DFT results

MnFeAl (P4/nmm) by r2SCAN → logarithmic volume derivative of the magnetic moment 0.75, bulk modulus 103 GPa
Sm-type Ho by r2SCAN (remark: 4f moments left out) → logarithmic volume derivative of the magnetic moment 0.85, bulk modulus 42.8 GPa [measured: Ho (P63/mmc): bulk modulus 39.6 GPa]
Sr$_3$Zn (Cmcm) by r2SCAN → logarithmic volume derivative of the magnetic moment -0.25
Y$_2$Mn$_3$FeGe$_4$ (P$\bar{4}$m2) by r2SCAN → logarithmic volume derivative of the magnetic moment 0.73, bulk modulus 90.5 GPa